{"formula": "orthorhombic AgInF4", "sg": "Cmmm", "xc": "DFT-r2SCAN", "remark": "has imaginary modes", "total (electronic + ionic) dielectric constant": 6.5}
{"formula": "Mg4Te3S", "sg": "Pmn21", "case": "V on Mg's site, site 2a at 0 0.83 0.45", "xc": "r2SCAN+rVV10 with HSE06 band edges", "zero-phonon transition energy for electron capture by the q = +1 defect [eV]": 1.94, "reorganization energy for electron capture by the q = +1 defect [eV]": 0.39, "⟨ħω⟩ (e⁻ capture, initial q = +1) [meV]": 28, "Huang–Rhys factor (lower bound) for electron capture in the +1 charge state": 13.6, "classical electron capture barrier for charge state +1 [eV]": 1.56, "PL peak position for radiative electron capture by the +1 charge state [eV]": 1.55}
{"formula": "tetragonal Ta2B(101)/orthorhombic CuSbS2(001) interface", "xc": "r2SCAN+rVV10", "shortest distance across the interface [Å]": 1.96, "interfacial dipole [eV]": -1.14}
{"formula": "tetragonal Na2LiBe2F7", "sg": "P-421m", "xc": "DFT-r2SCAN", "position of the strongest Raman peak [cm^-1]": 523, "area percentage of the strongest Raman peak": 55, "Raman scattering efficiency of the most intense mode [×10⁻⁹ per cm per sr]": 4.5, "summed Raman efficiency ΣS_i (all peaks) [×10⁻⁹ per cm per sr]": 8.1, "mean optical dielectric constant": 1.78}
{"formula": "tetragonal BaMg2Al2", "sg": "I4/mmm", "xc": "DFT-r2SCAN", "G [GPa]": 28.7, "E-modulus [GPa]": 69.3, "Poisson coefficient": 0.21, "density [g/cm³]": 2.89, "B [GPa]": 39.3, "universal anisotropy index (5G_V/GR + KV/KR − 6)": 0.23}
{"formula": "PrPt3B", "sg": "P4mm", "case": "electrons", "xc": "r2SCAN + SOC", "remark": "The undoped crystal's own electrons and holes change the coefficient by 10 μV/K or more up to 10²⁰ per cm³ at 300 K, up to 10²¹ at 600 K and up to 10²¹ at 900 K, and the second set's often at heavier doping and lower temperature too. Those values hang on the overlap, and on giving electrons and holes the same relaxation time. r2SCAN can close a real gap. In the DFT code and without spin-orbit coupling, HSE06 gives these bands no gap", "S (900 K, doping 1e+18 cm⁻³) [μV/K]": -4, "S (900 K, doping 1e+19 cm⁻³) [μV/K]": -4, "S (900 K, doping 1e+20 cm⁻³) [μV/K]": -5, "S (900 K, doping 1e+21 cm⁻³) [μV/K]": -8}
{"formula": "SiC", "sg": "Pa-3", "case": "(111) surface", "xc": "DFT-r2SCAN", "remark": "may be polar", "surface energy γ [J/m²]": 1.99, "measured": "SiC (phase not stated): mean surface energy 2.8 J/m² (ceramic)"}
{"formula": "monoclinic RbGeH", "sg": "P21/m", "xc": "DFT-r2SCAN", "K0 [GPa]": 17}
{"formula": "CaAgW2O8", "sg": "P-1", "xc": "DFT-r2SCAN", "antiferromagnetic ordering temperature [K]": 43, "magnetic ordering temperature in the mean-field approximation [K]": 134, "TCW [K]": -138, "magnon bandwidth [meV]": 101, "fastest spin-wave speed [km/s]": 88, "min. magnon speed [km/s]": 2.3}
{"formula": "C2/m Nb6C5(110) on R-3m Bi2Se3(0001)", "xc": "r2SCAN+rVV10", "shortest distance across the interface [Å]": 2.40, "interfacial dipole [eV]": -1.71}
{"formula": "Sr2IrZn", "sg": "Amm2", "xc": "PET-MAD-S 1.6 (machine-learned potential)", "frequency of the lowest Γ-point optical mode (negative values denote imaginary frequencies) [cm^-1]": 82.24}
{"formula": "monoclinic Y2ScZr3N6", "sg": "C2/m", "xc": "DFT-r2SCAN", "volume-specific absorption cross-section σ_abs/V of a small sphere in H₂O (400–700 nm) [μm²/μm³]": 40, "volume-specific absorption cross-section σ_abs/V of a small sphere in H₂O (700–1350 nm) [μm²/μm³]": 4.4}
{"formula": "monoclinic KOsCl6", "sg": "C2/c", "xc": "r2SCAN+rVV10", "antiferromagnetic ordering temperature [K]": 45, "magnetic ordering temperature in the mean-field approximation [K]": 68, "TCW [K]": -102, "magnon bandwidth [meV]": 14, "fastest spin-wave speed [km/s]": 9.1, "min. magnon speed [km/s]": 3.2}
{"formula": "Cu2V2O7", "sg": "C2/m", "xc": "DFT-HSE06", "computed E_gap [eV]": 3.43, "measured": "Cu2V2O7 (phase not stated): band gap 2.2 eV (sonication-assisted sol-gel synthesis)"}
{"formula": "triclinic HgAlBr4", "sg": "P-1", "xc": "DFT (LDA)", "remark": "doubtful: it includes the strain energy of another functional's geometry", "E_f [eV per atom]": -1.15}
{"formula": "Na2YAcF8", "sg": "I-4m2", "xc": "DFT-r2SCAN", "ab-plane effective electron mass [mₑ]": 0.57, "electron m* (∥ c) [mₑ]": 0.60}
{"formula": "triclinic C8H20BiCuI5N", "sg": "P-1", "xc": "r2SCAN+rVV10 shifted to the HSE06 gap", "direct absorption edge (α = 1 μm⁻¹) [eV]": 3.08, "computed absorption onset relative to the band gap [eV]": 0.07, "direct absorption edge (α = 10 μm⁻¹) [eV]": 3.57, "589 nm absorption coefficient due to k-conserving transitions [per μm]": 0.00, "ideal solar cell efficiency η (thickness L = 0.5 μm, direct absorption) [%]": 3.5}
{"formula": "Sr7Os4O19", "sg": "C2/m", "xc": "DFT-r2SCAN", "density [g/cm³]": 7.14, "ΔE vs. competing phases [meV/atom]": -6, "cohesive energy of the solid [eV per atom]": 5.52, "density of states at the Fermi energy [per eV per atom]": 0.28}
{"formula": "rhombohedral Ba2Sn3O8", "sg": "R-3m", "xc": "DFT-r2SCAN", "G [GPa]": 41, "E-modulus [GPa]": 109}
{"formula": "tetragonal YPd9Ga2", "sg": "P4/mmm", "xc": "DFT-r2SCAN", "mean atoms-in-molecules (AIM) charge on Y [e]": 1.73, "mean atoms-in-molecules (AIM) charge on Pd [e]": -0.34, "mean atoms-in-molecules (AIM) charge on Ga [e]": 0.68}
{"formula": "rhombohedral V4W", "sg": "R-3m", "xc": "DFT-HSE06", "frequency of the lowest Γ-point optical mode (negative values denote imaginary frequencies) [cm^-1]": 178.7}
{"formula": "triclinic C13H16N4O2", "sg": "P-1", "xc": "r2SCAN+rVV10 shifted to the HSE06 gap", "refractive index in the long-wavelength limit": 1.78, "ion-clamped dielectric constant": 3.17, "real part of the complex refractive index at 589 nm": 1.84, "Δn (long-wavelength limit)": 0.400, "Δn(589 nm)": 0.452, "Abbe no.": 18}
{"formula": "tetragonal LaOBr", "sg": "P4/nmm", "case": "T = 300 K", "xc": "DFT-r2SCAN", "median mean free path of heat carriers [nm]": 20, "median phonon group velocity (heat-carrying modes) [km/s]": 2.4, "median lifetime of heat-carrying phonons [ps]": 8.3}
{"formula": "tetragonal Tl2Cu2TiS4", "sg": "P42/mcm", "xc": "DFT-r2SCAN", "avg. Bader vol. (Tl) [Å³]": 29.0, "avg. Bader vol. (Cu) [Å³]": 13.6, "avg. Bader vol. (Ti) [Å³]": 9.4, "avg. Bader vol. (S) [Å³]": 26.3}
{"formula": "rhombohedral Ga2O3", "sg": "R-3", "xc": "DFT-r2SCAN", "mean atoms-in-molecules (AIM) charge on Ga [e]": 1.99, "mean atoms-in-molecules (AIM) charge on O [e]": -1.33}
{"formula": "tetragonal ordered GaMo0.5W0.5O4F", "sg": "P-4m2", "case": "uniaxial [100] strain of +1.6%", "xc": "PET-OMat-S+D3(BJ) (machine-learned potential)", "cell volume per atom [Å³ per atom]": 13.5}
{"formula": "rhombohedral BiAlO3", "case": "interstitial hydrogen", "xc": "r2SCAN with HSE06 band edges", "(+1/-1) transition level above the valence band [eV]": 3.83, "(+1/-1) transition level below the conduction band [eV]": 0.31}
{"formula": "monoclinic C11H16NO5P", "sg": "P21", "xc": "r2SCAN+rVV10", "ΔE_hull [meV/atom]": 134, "cohesive energy of the solid [eV per atom]": 4.75, "density [g/cm³]": 1.46}
{"formula": "CuS2Br", "sg": "P21/c", "xc": "r2SCAN+rVV10 shifted to the HSE06 gap", "computed absorption onset relative to the band gap [eV]": 0.08, "direct absorption edge (α = 10 μm⁻¹) [eV]": 2.04, "ideal solar cell efficiency η (thickness L = 0.5 μm, direct absorption) [%]": 25.8}
{"formula": "orthorhombic Pd6Au5Bi", "sg": "Immm", "xc": "DFT-r2SCAN", "elastic modulus c44 [GPa]": 65.2, "elastic modulus c55 [GPa]": 34.7, "elastic modulus c66 [GPa]": 63.1}
{"formula": "Ga3N2P", "sg": "P31m", "case": "(10-10) surface, 10.2 Å film", "xc": "DFT-r2SCAN", "valence band maximum below the vacuum level [eV]": 5.81}
{"formula": "BiPb2NbO6", "sg": "Amm2", "xc": "DFT-PBEsol", "CBM effective mass [mₑ]": 0.55}